r2SCAN run on TiPdGe (space group P-62m) finished: phonon entropy S_ph(50 K) = 8.7 J/(mol K), phonon entropy S_ph(100 K) = 30.9 J/(mol K), phonon entropy S_ph(200 K) = 70.2 J/(mol K), phonon entropy S_ph(298 K) = 97.2 J/(mol K), phonon entropy S_ph(600 K) = 147.9 J/(mol K), phonon entropy S_ph(1000 K) = 185.7 J/(mol K)
r2SCAN run on Sc12ZrIn3 (space group P4/mmm) finished: energy above the convex hull = 36 meV atom⁻¹, cohesive energy (E_coh) = 4.08 eV/atom, electronic DOS g(E_F) = 0.70 per eV per atom, bare electronic specific heat coefficient γ = 26.2 mJ/(mol K²), ρ_calc = 4.31 g cm⁻³
a learned potential, harmonic, on a structure that the potential relaxed and DFT didn't run on Zr4C3Bi (space group P63/mmc) finished: MLIP ratio of the top to the bottom of the first phonon gap (1 if gapless) = 1.45, E_ZP (ML potential) = 58.0 meV atom⁻¹, vibrational entropy at 298 K from a machine-learning potential = 179.2 J/(mol K)
r2SCAN run on LiThPdGe2 (space group I-4m2) finished: energy above the convex hull = 0.0 meV atom⁻¹, cohesive energy (E_coh) = 4.68 eV/atom, electronic DOS g(E_F) = 0.25 per eV per atom, bare electronic specific heat coefficient γ = 2.95 mJ/(mol K²), ρ_calc = 8.75 g cm⁻³, SOC-corrected formation energy = -0.808 eV/atom
r2SCAN run on Sc4CuZn2Al (space group R-3m) finished: energy above the convex hull = 9 meV atom⁻¹, cohesive energy (E_coh) = 3.71 eV/atom, electronic DOS g(E_F) = 0.60 per eV per atom, bare electronic specific heat coefficient γ = 11.36 mJ/(mol K²), ρ_calc = 4.55 g cm⁻³
PBEsol+DMFT run on HfVNi4 (space group Pmmn), lattice parameters set to VMoNi4 values finished: Sommerfeld coefficient = 16.860 mJ/(mol K²)
r2SCAN run on Mo4AlGeC2 (space group P-6m2) finished: energy above the convex hull = 96 meV atom⁻¹, cohesive energy (E_coh) = 5.76 eV/atom, electronic DOS g(E_F) = 0.53 per eV per atom, bare electronic specific heat coefficient γ = 9.92 mJ/(mol K²), ρ_calc = 7.94 g cm⁻³
PBEsol+DMFT run on AgAuNiSn (space group P3m1), at 10 gigapascals finished: Sommerfeld coefficient = 3.928 mJ/(mol K²)
r²SCAN+rVV10 run on InSbSe4 (space group P2/m) finished: heat capacity at constant volume (50 K) = 58.2 J/(mol K), heat capacity at constant volume (100 K) = 109.8 J/(mol K), heat capacity at constant volume (200 K) = 137.4 J/(mol K), heat capacity at constant volume (298 K) = 144.0 J/(mol K), heat capacity at constant volume (600 K) = 148.2 J/(mol K), heat capacity at constant volume (1000 K) = 149.4 J/(mol K)
r2SCAN run on CoMn2FeN4 (space group I-4) finished: energy above the convex hull = 76 meV atom⁻¹, cohesive energy (E_coh) = 4.65 eV/atom, electronic DOS g(E_F) = 0.36 per eV per atom, bare electronic specific heat coefficient γ = 6.80 mJ/(mol K²), ρ_calc = 5.54 g cm⁻³
r²SCAN+U run on PrNiO3 perovskite (space group Pnma) finished: energy above the convex hull = 0.0 meV atom⁻¹, electronic DOS g(E_F) = 0.12 per eV per atom, bare electronic specific heat coefficient γ = 1.45 mJ/(mol K²), ρ_calc = 7.31 g cm⁻³, net moment of the non-4f electrons = 1 μB per formula unit
PBEsol+DMFT run on ZnNi5 (space group P-62m) finished: Sommerfeld coefficient = 79.62 mJ/(mol K²)
r2SCAN run on Cu3As (space group P-3m1) finished: energy above the convex hull = 59 meV atom⁻¹, cohesive energy (E_coh) = 3.58 eV/atom, electronic DOS g(E_F) = 0.27 per eV per atom, bare electronic specific heat coefficient γ = 2.52 mJ/(mol K²), ρ_calc = 7.98 g cm⁻³ [experiment: Cu3As (domeykite (α), cubic, I-43d): density = 7.7 g/cm³]
r2SCAN run on NiIr4 (space group R-3m) finished: energy above the convex hull = 28 meV atom⁻¹, cohesive energy (E_coh) = 6.61 eV/atom, electronic DOS g(E_F) = 1.03 per eV per atom, bare electronic specific heat coefficient γ = 12.20 mJ/(mol K²), ρ_calc = 20.19 g cm⁻³, SOC-corrected formation energy = 0.013 eV/atom
r2SCAN run on TiPd4Sn (space group C2/m) finished: energy above the convex hull = 39 meV atom⁻¹, cohesive energy (E_coh) = 4.63 eV/atom, electronic DOS g(E_F) = 0.53 per eV per atom, bare electronic specific heat coefficient γ = 7.50 mJ/(mol K²), ρ_calc = 10.37 g cm⁻³, SOC-corrected formation energy = -0.571 eV/atom
PBEsol+DMFT run on MgCdZn4O6, thin (100)-oriented layer, approximately 13 Å in thickness, {001}-oriented in the parent tetragonal frame, copper in place of the outermost zinc finished: Sommerfeld coefficient = 31.33 mJ/(mol K²)